First-principles data

| compound | space group | system | theory | result |
|---|---|---|---|---|
| As<sub>3</sub>La<sub>2</sub>NbRh<sub>4</sub> | #115 | - | r2SCAN | interband part of Im ε(ω) at a photon energy of 3 eV 17; interband part of Im ε(ω) at a photon energy of 5 eV 10 |
| PtSi<sub>2</sub>Ti<sub>2</sub> | #71 | - | HSE06 | calculated bandgap 0.00 eV |
| AlAu<sub>6</sub>Ba<sub>2</sub>Zn | #166 | - | r2SCAN | N_5d(E<sub>F</sub>) of Ba in states/(eV·Ba atom) 0.57; N_5d(E<sub>F</sub>) of Au in states/(eV·Au atom) 0.061; N_3d(E<sub>F</sub>) of Zn in states/(eV·Zn atom) 0.011; N_3p(E<sub>F</sub>) of Al in states/(eV·Al atom) 0.38 |
| germanium ditelluride(101) surface | #122 | outermost layer a half-occupied layer of Te, subsurface Te and Ge, from the bulk band edges | HSE06 | surface electron affinity 4.24 eV |